Cu4ZnAl in Amm2, orthorhombic by r2SCAN meta-GGA → unit cell volume 146.2 Å³, number of atoms in the cell 12
Ge3Si in C2/m, monoclinic by GFN1-xTB (tight binding) → unit cell volume 379.3 Å³, number of formula units Z 4
Zr2Fe3Ge in P63/mmc, hexagonal by DFT (PBE) → unit cell volume (Z = 2) 178.0 Å³
Ca2SnS3 in P-3m1, trigonal by DFT (PBEsol) → volume of the conventional unit cell 138.8 Å³, number of formula units Z 1, volume per atom 23.13 Å³
anatase titania by WC → unit cell volume 136.1 Å³, number of formula units Z 4
Ga7P3AsSb3 in R3m by PET-MAD-S 1.6+D3(BJ) (machine-learned potential) → cell volume (hexagonal axes, 42 atoms) 998.3 Å³
InB2P2Sb in P3m1, trigonal by revTPSS → unit cell volume (Z = 1) 108.7 Å³
SrCo3O4 in P4/mmm by MACE-MPA-0 (machine-learned potential) → unit cell volume 115.6 Å³, number of atoms in the cell 8
marcasite-type nickel diarsenide by DFT (PBE) → volume of the unit cell 100.2 Å³, number of atoms in the cell 6, volume per atom 16.71 Å³
rock-salt cesium bromide by r2SCAN meta-GGA → volume of the unit cell (Z = 4) 391.9 Å³
Ba3PbS4 in Pm-3m, cubic by DFT (PBEsol) → unit-cell volume 244.2 Å³, number of formula units Z 1
Mg2PtSn in P63/mmc by r2SCAN+SOC → volume of the unit cell (8 atoms) 155.4 Å³
Zn2ScSbO6 in R3 by r2SCANh → unit cell volume (hexagonal axes, Z = 3) 332.1 Å³, volume per atom 11.07 Å³
Ag4CuAl5 in P-6m2 by EAM (force field) (remark: doubtful: it relaxed to a cell whose proportions differ from the given one's by over 8%) → unit cell volume (10 atoms) 163.5 Å³
Fe3Ir13 in Amm2, orthorhombic by r2SCAN meta-GGA → unit-cell volume (Z = 2) 444.8 Å³
CoRuAg3Cu3 in P2/m, monoclinic by r2SCAN meta-GGA (remark: doubtful) → cell volume (Z = 2) 224.3 Å³, volume per atom 14.02 Å³
Mg3Zn2O5 in R-3m, rhombohedral by DFT (PBE) → unit-cell volume (hexagonal axes) 295.1 Å³, number of formula units Z 3
rubidium hexaiodostannate (Rb2SnI6) in Fm-3m, cubic by DFT (PBE) → volume of the conventional unit cell 1675 Å³, number of formula units Z 4
chromium(VI) oxide (CrO3) in P-1, triclinic by r2SCAN+rVV10 → unit cell volume (8 atoms) 100.9 Å³
TiWN3 in Pnma by r2SCAN meta-GGA → conventional cell volume (Z = 4) 184.8 Å³, volume per atom 9.240 Å³
cubic SZO in Pm-3m, cubic by SCAN → unit cell volume (5 atoms) 71.17 Å³, volume per atom 14.23 Å³
ZnBeTe2 in P-4m2, tetragonal by HSEsol → unit cell volume (Z = 1) 99.32 Å³
niobium disulphide (NbS2) in P-3m1, trigonal by PBE+D3(BJ) → volume of the unit cell 54.59 Å³, number of formula units Z 1, volume per atom 18.20 Å³
CsTe2Se6 in R-3m, rhombohedral by DFT-LDA → cell volume V (hexagonal axes) 1822 Å³, number of formula units Z 6, volume per atom 33.74 Å³
Pt2Ni in I4/mmm, tetragonal by DFT (PBEsol) → volume of the unit cell (6 atoms) 81.49 Å³, volume per atom 13.58 Å³
CGe2Pb5 in I-42m by HISS → volume of the conventional unit cell (16 atoms) 463.9 Å³
MoNiGa in I4mm, tetragonal by HSE06 hybrid DFT → unit-cell volume (Z = 2) 78.81 Å³
RbPb2I5 in I4/mcm, tetragonal by PET-MAD-S 1.6 (machine-learned potential) → unit cell volume 1297 Å³, number of formula units Z 4
NaInAl2S4 in P4/mcc, tetragonal by r2SCAN+rVV10 → conventional cell volume (Z = 2) 335.8 Å³
1T'-tantalum ditelluride in C2/m, monoclinic by rev-vdW-DF2 → unit cell volume 474.6 Å³, number of formula units Z 6
ZrRh4Ir in P4/mmm, tetragonal by r2SCAN meta-GGA → volume of the unit cell (12 atoms) 177.6 Å³, volume per atom 14.80 Å³
SiGeO4 in Pnc2 by r2SCAN meta-GGA → unit cell volume 100.8 Å³, number of formula units Z 2, volume per atom 8.403 Å³